SrSnS3 [Pnma] was studied in GW (G0W0 from r2SCAN), where its theoretical smallest direct gap equals 2.13 eV, its quasiparticle renormalization factor Z at the VBM equals 0.75, its Z<sub>CBM</sub> equals 0.78, its theoretical band-gap energy (incl. SOC) equals 1.84 eV and its theoretical spin-orbit-corrected direct band-gap energy equals 2.13 eV.
Within GW (G0W0 from r2SCAN), SiAsTe<sub>3</sub> [R-3, No. 148] is found to have a theoretical smallest direct gap of 1.17 eV, a quasiparticle renormalization factor Z at the VBM of 0.76, a Z<sub>CBM</sub> of 0.77, a theoretical band-gap energy (incl. SOC) of 0.94 eV and a theoretical spin-orbit-corrected direct band-gap energy of 0.99 eV.
Within DFT-r2SCAN, ScGa<sub>3</sub>HO<sub>5</sub> [C2/m, No. 12] is found to have an average sound velocity v<sub>m</sub> of 2.87 km s⁻¹, a maximum sound velocity over all directions of 7.69 km s⁻¹, a lowest elastic wave velocity along any direction of 1.30 km s⁻¹, a polycrystalline acoustic impedance of 21.3 MRayl and a κ<sub>min</sub> (Cahill, 300 K) of 0.94 W m-1 K-1.
Within r2SCAN+rVV10, Pb<sub>2</sub>TeBr<sub>2</sub> [P-3m1, No. 164] is found to have a m<sub>h</sub>* (ab plane) of 0.73 m_0 and a hole effective mass along c of 1.9 m_0.
Within r2SCAN+U, Fe<sub>2</sub>OF<sub>3</sub> [Amm2, No. 38] is found to have a valence band edge splitting ΔE<sub>v</sub> between spin channels of 1.43 eV and an opposite-spin CBM relative to the overall CBM of 2.32 eV.
Within DFT-HSE06, AgSn<sub>2</sub> [Fm-3m, No. 225] is found to have a frequency of the lowest Γ-point optical mode (negative values denote imaginary frequencies) of 86.54 cm-1.
Within SevenNet-l3i5 (machine-learned potential), CaLaCd [I4mm] (remark: doubtful: it relaxed to a cell whose proportions differ from the given one's by over 8%) is found to have an incompressibility of 31 GPa.
LaNi<sub>2</sub>Ir [R3m, No. 160] was studied in DFT-r2SCAN, where its V/N equals 18.9 A^3/atom.
Mg<sub>6</sub>Pt<sub>5</sub>Zn [P2/m, No. 10] was studied in DFT-r2SCAN, where its unscreened plasma frequency equals 5.78 eV, its RMS Fermi velocity equals 8.53 ×10⁵ m/s, its λ × ρ<sub>0</sub> equals 13.9 ×10⁻¹⁶ Ω m², its minimum plasma energy ħω_p equals 4.29 eV, its maximum plasma energy ħω_p equals 7.28 eV and its resistivity scaling figure of merit ρλ for the best axis equals 9.46 ×10⁻¹⁶ Ω m².
Ni(NO<sub>3</sub>)<sub>3</sub> [Ima2, No. 46] was studied in r2SCAN+U (remark: without LO-TO splitting), where its highest optical phonon frequency at Γ equals 1500 cm-1.
manganese metasilicate [P2<sub>1</sub>/c, No. 14] was studied in DFT-PBE, where its elastic tensor component C<sub>33</sub> equals 230 GPa, its elastic tensor component C<sub>44</sub> equals 46.5 GPa and its elastic tensor component C<sub>66</sub> equals 22.1 GPa.
Within rVV10, lead fluorobromide [P4/nmm, No. 129] is found to have an elastic tensor component C<sub>33</sub> of 48.4 GPa, an elastic tensor component C<sub>44</sub> of 19.6 GPa and an elastic tensor component C<sub>66</sub> of 28.4 GPa.
thulium nickel borocarbide [I4/mmm, No. 139] was studied in r2SCAN+D3, where its ΔH<sub>f</sub> equals -0.59 eV atom⁻¹.
La<sub>2</sub>Ir<sub>3</sub>ZnAl<sub>4</sub> [P-4m2, No. 115] was studied in DFT-r2SCAN, where its R at λ = 450 nm equals 56 %, its R at λ = 550 nm equals 53 %, its R at λ = 633 nm equals 54 % and its R at λ = 650 nm equals 56 %.
Within DFT-r2SCAN, Mg<sub>2</sub>Au<sub>5</sub> [C2/c, No. 15] is found to have an imaginary dielectric function ε<sub>2</sub> (interband only) at 3 eV of 5.7 and an imaginary dielectric function ε<sub>2</sub> (interband only) at 5 eV of 4.3.
RaSr<sub>2</sub>Se<sub>3</sub> [P-3m1, No. 164] (under biaxial strain of +2% in the (11-20) plane, other dimensions fixed) was studied in DFT-r2SCAN, where its frequency of the lowest Γ-point optical mode (negative values denote imaginary frequencies) equals 52.73 cm-1, its average high-frequency dielectric constant equals 4.644 and its long-wavelength refractive index n<sub>∞</sub> averaged over polarisation directions equals 2.155.
A Mg-on-Lu substitution (Mg<sub>Lu</sub>) in Lu<sub>3</sub>Ga<sub>5</sub>O<sub>12</sub> garnet was studied in r2SCAN with HSE06 band edges (remark: further charges may be stable), where its E<sub>ZPL</sub> (electron capture, initial charge 0) equals 3.96 eV, its relaxation energy E<sub>rel</sub> (electron capture, initial charge 0) equals 1.30 eV, its mean energy of the phonons coupled to electron capture by a center of charge 0 equals 51 meV, its lower bound to the Huang-Rhys S factor for electron capture at a centre in charge state 0 equals 25.7, its classical activation energy for non-radiative electron capture by a centre of charge 0 equals 1.37 eV and its vertical emission energy for radiative electron capture by the 0 state equals 2.66 eV.
Within DFT-HSE06, the Ga–C complex (Ga<sub>Zr</sub>–C<sub>O</sub>) in monoclinic zirconia [P2<sub>1</sub>/c, No. 14] is found to have a complex binding energy (E<sub>F</sub> = E<sub>v</sub> + E<sub>g</sub>/2, isolated defects minus complex) of 3.04 eV and a complex binding energy (neutral defects, isolated defects minus complex) of 3.89 eV.
Ni<sub>13</sub>Ir<sub>3</sub> [Amm2, No. 38] was studied in DFT-r2SCAN, where its V/N equals 11.4 A^3/atom.
Within DFT-r2SCAN, Co2TaGa [Fm-3m] is found to have an unscreened free-carrier plasma energy ħω_p of 3.27 eV, a lowest bulk plasmon energy of 17.40 eV, an α<sub>s</sub> (opaque sample) of 53 %, a luminous transmittance T<sub>lum</sub> for a 10 nm thin film of 17 % and an average interband ε₂ between 800 and 2500 nm of 10.
ZnNiPt<sub>2</sub>O<sub>6</sub> [Cmmm, No. 65] was studied in r2SCAN+U, where its E<sub>hull</sub> equals 51 meV per atom, its volumetric mass density equals 9.55 g/cm³ and its ΔH<sub>f</sub> (incl. SOC) equals -1.021 eV atom⁻¹.
A vanadium interstitial in V<sub>2</sub>Te<sub>2</sub>O<sub>9</sub> [P2<sub>1</sub>/c, No. 14] was studied in r2SCAN with HSE06 band edges (remark: further charges may be stable), where its E<sub>ZPL</sub> (electron capture, initial charge +5) equals 1.74 eV, its relaxation energy E<sub>rel</sub> (electron capture, initial charge +5) equals 0.56 eV, its mean energy of the phonons coupled to electron capture by a center of charge +5 equals 53 meV, its lower bound to the Huang-Rhys S factor for electron capture at a centre in charge state +5 equals 10.5, its classical activation energy for non-radiative electron capture by a centre of charge +5 equals 0.63 eV and its vertical emission energy for radiative electron capture by the +5 state equals 1.18 eV.
ordered Ga<sub>1.5</sub>Al<sub>0.5</sub>O<sub>3</sub> [R-3, No. 148] was studied in DFT-r2SCAN, where its density of states effective mass for electrons equals 0.30 m_0, its effective density of states in the conduction band at room temperature equals 4.1e+18 cm⁻³, its energy of the next conduction band above the lowest one equals 2.49 eV, its hole eff. mass equals 2.3 m_0, its DOS effective mass m*<sub>DOS</sub> (holes) equals 7.3 m_0 and its VB effective density of states at room temperature equals 5e+20 cm⁻³.
Hole transport in La<sub>2</sub>Ta<sub>2</sub>O<sub>7</sub>F<sub>2</sub> [C2/m, No. 12] was studied in HSE06 + SOC, where its maximum S²σ/τ at room temperature equals 13 ×10¹⁰ W/(m K² s), its maximum S²σ/τ at 600 K equals 18 ×10¹⁰ W/(m K² s) and its maximum S²σ/τ at 900 K equals 23 ×10¹⁰ W/(m K² s).
Ba<sub>8</sub>Te<sub>4</sub>Se<sub>3</sub>S [R-3m, No. 166] (temperature: 300 K) was studied in r2SCAN+rVV10, where its median MFP of heat-carrying phonons equals 34 nm, its median v<sub>g</sub> of heat-carrying phonons equals 1.6 km s⁻¹ and its median phonon lifetime (heat-carrying modes) equals 17 ps.
chalcopyrite cadmium silicon phosphide (uniaxially strained by -0.8% along [110]) was studied in GLLB-SC, where its electron effective mass m* equals 0.36 m_0.
Within r2SCAN+rVV10, RbPa3S6 [P21/m] is found to have a net spin magnetisation including spin-orbit coupling of 3.74 μB per formula unit.
S on N's site in spinel Sn3N4 [Fd-3m] (in equilibrium with the phases into which the crystal would decompose) was studied in r2SCAN with HSE06 band edges (remark: further charges may be stable), where its charge-state 0 formation energy (E<sub>F</sub> at the VB maximum) equals 1.50 eV.
the K<sub>3</sub>Mn<sub>2</sub>O<sub>8</sub> (10-11) surface [R-3m, No. 166] (terminated by half a plane of K over K and O) was studied in DFT-r2SCAN, where its Δz of surface K (positive away from the slab center) equals -0.51 angstrom.
Na<sub>2</sub>HgSiS<sub>4</sub> [I-42m, No. 121] was studied in AM05 (remark: without LO-TO splitting), where its highest optical phonon frequency at Γ equals 531 cm-1.
Within DFT-r2SCAN, GaAlO<sub>3</sub> [Cm, No. 8] is found to have an average high-frequency dielectric constant of 2.747 and a long-wavelength refractive index n<sub>∞</sub> averaged over polarisation directions of 1.657.
amorphous Co58B33Mn9 was studied in DFT-r2SCAN (remark: a learned potential made the glass), where its c<sub>v</sub> (harmonic, 100 K) equals 0.213 J g⁻¹ K⁻¹, its c<sub>v</sub> (harmonic, 150 K) equals 0.321 J g⁻¹ K⁻¹, its c<sub>v</sub> (harmonic, 200 K) equals 0.394 J g⁻¹ K⁻¹, its c<sub>v</sub> (harmonic, 250 K) equals 0.443 J g⁻¹ K⁻¹, its c<sub>v</sub> (harmonic, 300 K) equals 0.476 J g⁻¹ K⁻¹ and its c<sub>v</sub> (harmonic, 400 K) equals 0.517 J g⁻¹ K⁻¹.